DFT results

[r2SCAN meta-GGA] Nb2C (P-3m1), dilute Ru solute: solution energy of Ru on the Nb site = 1.00 eV, Nb-site substitutional solution enthalpy of Ru at solute saturation = 1.37 eV, volume change per Ru atom substituting for Nb = -4.3 Å3, Ru_Nb–vacancy binding energy = 0.71 eV